Within r2SCAN meta-GGA, the (100) surface of CsH2I (space group Pmmn) (10.8 Å film) is found to have an absorptance of the freestanding film at 589 nm of 0.000 % and an absorptance of the freestanding film at 193 nm of 11.62 %.